We ran HSE06+BSE on SrNiSO$_{6}$ (space group P312, #149) (+0.5% biaxial strain in the (0001) plane) and found that its E$_{X}$ (lowest bright state) is 2.295 eV.
We ran HSE06+BSE on C5FeO5 (space group C2/c) (at 0.5 GPa) and found that its E$_{X}$ (lowest bright state) is 2.441 eV.